Computed values

At the PBEsol level, Ga2Al2BiSb3 in C2 shows a cell volume of 473.0 Å³ and a number of formula units Z of 2. At the r2SCAN level, tetragonal ErPaN₂Se in I4mm, no. 107 shows a cell volume V (10 atoms) of 180.9 Å³. At the r2SCAN level, rhombohedral Hf₅N₄ in R3̄m, no. 166 shows a cell volume (hexagonal axes) of 346.4 Å³ and a number of atoms in the cell of 27. According to AM05, trigonal InGaBi₂ in P3m1, no. 156 has a cell volume of 141.1 Å³, a number of formula units Z of 1 and a volume per atom of 35.27 Å³. At the r2SCAN+U level, tetragonal CrTiVO₆ in P4₂nm, no. 102 shows a volume of the unit cell of 180.0 Å³ and a number of formula units Z of 2. At the TM level, Mg2Ir2P in P4/mbm shows a cell volume of 158.6 Å³ and a number of atoms in the cell of 10. According to r2SCAN, PdAuIn2 in P4/mmm has a unit cell volume of 74.84 Å³ and a number of formula units Z of 1. At the LDA level, Ag2Nb3S6Te in Amm2 shows a unit cell volume of 447.0 Å³, a number of formula units Z of 2 and a volume per atom of 18.63 Å³.